Co3Cu3Cd2N2 (space group P-4m2, #115) by HSE03 => largest spin moment on one atom 1.632 μB